## skutterudite Ru$_4$BaSb$_{12}$
HSE06 results
density of states within about 0.4 eV of the Fermi level: 0.491 states/eV per atom

## Cu$_3$AsSe$_2$S$_2$ (space group Cmm2), (1,1) superlattice
PBEsol results
density of states within about 0.4 eV of the Fermi level: 0.444 states/eV per atom

## W$_6$V$_2$CN$_7$ (space group P3m1)
LDA results
density of states within about 0.4 eV of the Fermi level: 0.439 states/eV per atom

## cubic Ti$_2$MgO$_4$, uniaxial strain ∥ [001]: -1%
HSE06 results
density of states within about 0.4 eV of the Fermi level: 0.338 states/eV per atom
energy relative to the unstrained cell: 0.444 meV/atom
uniaxial stress, positive in tension: -1.279 GPa

## Al$_3$Rh$_2$Mn (space group P4/mmm)
PBEsol+SOC results
density of states within about 0.4 eV of the Fermi level: 0.399 states/eV per atom
largest spin moment on one atom: 2.270 μB
largest orbital moment on one atom, in size: 0.036 μB

## Sn$_2$TaS$_3$Se$_3$ (space group P3m1), Se-site Te (site 1 of 3), 1 in every 12 substituted
r2SCAN+D3(BJ) results
density of states within about 0.4 eV of the Fermi level: 0.254 states/eV per atom

## Sn3PtS5Te3 (space group Cm), neutral S vacancy (site 5 of 5), 24-atom cell
HSE12 results
density of states within about 0.4 eV of the Fermi level: 0.091 states/eV per atom

## AlAuNiHf (space group P-3m1)
PBEsol results
density of states within about 0.4 eV of the Fermi level: 0.450 states/eV per atom

## ScCa$_3$Ba$_4$Sb$_4$ (space group I-42m)
HSE06 results
remark: doubtful: the average over energy may be far from the value at the Fermi level itself, and can even change the other way
density of states within about 0.4 eV of the Fermi level: 0.968 states/eV per atom

## InCuAuNi (space group F-43m)
LDA (VWN) results
density of states within about 0.4 eV of the Fermi level: 0.440 states/eV per atom

## Ag$_4$Mg$_2$CaSr$_5$ (space group I4/mmm), lattice fixed to that of BaSr$_5$Mg$_2$Ag$_4$
PBEsol+SOC results
density of states within about 0.4 eV of the Fermi level: 0.777 states/eV per atom

## Sc$_4$SbS$_3$ (space group P6$_3$/mmc), Sb-site Mn, 1 in every 6 substituted
PBEsol results
density of states within about 0.4 eV of the Fermi level: 0.528 states/eV per atom
spin polarisation near the Fermi level: -3.53 %
net spin moment of the cell: 4.357 μB
largest spin moment on one atom: 4.091 μB

## Co$_3$FeYB (space group P6/mmm), B-site C, 1 in every 6 substituted
PBEsol results
density of states within about 0.4 eV of the Fermi level: 0.895 states/eV per atom
spin polarisation near the Fermi level: -27.71 %
net spin moment of the cell: 24.65 μB
largest spin moment on one atom: 2.550 μB

## Al$_6$CuTi$_7$ (space group P2/m)
LDA results
density of states within about 0.4 eV of the Fermi level: 0.934 states/eV per atom

## Sn$_2$Ag$_5$ (space group P-1), Ag-site Au (next to 8 Ag and 4 Sn), 1 in every 20 substituted
r2SCAN results
density of states within about 0.4 eV of the Fermi level: 0.295 states/eV per atom

## Sc$_2$NO (space group C2/c)
r2SCAN results
density of states within about 0.4 eV of the Fermi level: 0.261 states/eV per atom

## LaWO4 (space group I41/a)
PBEsol results
remark: doubtful: the average over energy may be far from the value at the Fermi level itself, and can even change the other way
density of states within about 0.4 eV of the Fermi level: 0.563 states/eV per atom

## Al$_4$CuNiCo$_2$ (space group P4mm)
optB88-vdW results
density of states within about 0.4 eV of the Fermi level: 0.406 states/eV per atom
largest spin moment on one atom: 0.001 μB

## A15 AuV$_3$ (space group Pm-3n), Au-site As, 1 in every 8 substituted
r2SCAN results
density of states within about 0.4 eV of the Fermi level: 1.204 states/eV per atom

## Y$_2$LaMg$_5$ (space group I4/mmm), neutral vacancy on the Y sublattice, supercell size: 40 atoms
LDA results
remark: doubtful: the average over energy may be far from the value at the Fermi level itself, and can even change the other way
density of states within about 0.4 eV of the Fermi level: 0.842 states/eV per atom

## NbCo4Al (space group F-43m), Zn substituting for Al, 1 in 4
MS0 results
density of states within about 0.4 eV of the Fermi level: 0.515 states/eV per atom
spin polarisation near the Fermi level: 15.02 %
net spin moment of the cell: 15.18 μB
largest spin moment on one atom: 1.057 μB

## TaS$_2$ (space group R-3m), Ta-site Sc, 8.33% Sc-doped
HSE06+D3(BJ) results
remark: doubtful: the cells may differ in a second way, such as a distortion that only some of them made, so their differences needn't come from the stated change
density of states within about 0.4 eV of the Fermi level: 0.202 states/eV per atom

## Ir$_3$Y$_5$ (space group Cc), neutral vacancy on the Ir sublattice (10-fold site), supercell size: 32 atoms
HSE06 results
density of states within about 0.4 eV of the Fermi level: 0.597 states/eV per atom

## Al$_2$PtCuCo (space group Pmn2$_1$), (2,2) superlattice
r2SCAN results
density of states within about 0.4 eV of the Fermi level: 0.490 states/eV per atom

## ZnNi$_9$Ti$_2$ (space group P4/mmm), neutral vacancy on the Ni sublattice (site 2 of 4), supercell size: 48 atoms
PBEsol results
density of states within about 0.4 eV of the Fermi level: 0.858 states/eV per atom
spin polarisation near the Fermi level: -15.32 %
net spin moment of the cell: 3.377 μB
largest spin moment on one atom: 0.284 μB

## Al$_3$P$_2$As (space group C2/m), Immm-ordered
HSE06 results
density of states within about 0.4 eV of the Fermi level: 0.241 states/eV per atom

## CaIrP (space group P213)
N12 results
density of states within about 0.4 eV of the Fermi level: 0.269 states/eV per atom

## Ga$_4$Pd$_3$IrLa$_2$ (space group P-4m2), neutral Pd-on-La antisite defect, supercell size: 30 atoms
r2SCAN-L results
density of states within about 0.4 eV of the Fermi level: 0.570 states/eV per atom

## ZnNiPtTi (space group F222)
optPBE-vdW results
remark: doubtful: the average over energy may be far from the value at the Fermi level itself, and can even change the other way
density of states within about 0.4 eV of the Fermi level: 0.717 states/eV per atom

## MoTa$_7$ (space group Pmmm)
mBEEF results
density of states within about 0.4 eV of the Fermi level: 1.157 states/eV per atom

## NiPdGe$_2$ (space group P2$_1$/m)
r2SCAN+rVV10 results
density of states within about 0.4 eV of the Fermi level: 0.312 states/eV per atom

## RuSi (space group P4/nmm)
PBEsol results
density of states within about 0.4 eV of the Fermi level: 0.545 states/eV per atom
Drude plasma energy (mean over directions): 4.284 eV
Drude plasma energy (in the basal plane): 4.795 eV
Drude plasma energy (along c): 3.011 eV
resistivity times mean free path, ρλ (mean over directions): 12.10 10⁻¹⁶ Ω m²
resistivity times mean free path, ρλ (in the basal plane): 9.426 10⁻¹⁶ Ω m²